DFT results

compound, space group, method, remark, result
orthorhombic Ni5B3, Pnma, r2SCAN, -, cell volume 278.4 Å³; number of formula units Z 4
monoclinic Al2InGaTe2Se2, C2, AM05, -, cell volume (16 atoms) 429.5 Å³
trigonal CaAl4Ti5N10, P3m1, r2SCAN, -, cell volume (Z = 1) 205.2 Å³
tetragonal Zr5ZnGa2, I4/mcm, r2SCAN, -, cell volume 638.7 Å³; number of formula units Z 4; volume per atom 19.96 Å³
monoclinic Cd3Sn3Se4Te2, C2/m, r2SCAN, -, cell volume 642.9 Å³; number of formula units Z 2
orthorhombic nitrosyl fluoride, P212121, r2SCAN+D3(BJ), doubtful: it relaxed to a cell whose proportions differ from the given one's by over 8%, cell volume (12 atoms) 168.3 Å³
orthorhombic mercury sulfide, Pmmn, N12, -, cell volume 340.8 Å³; number of atoms in the cell 12
rhombohedral CaTiCl6, R-3, rev-vdW-DF2, -, cell volume (hexagonal axes) 590.4 Å³; number of formula units Z 3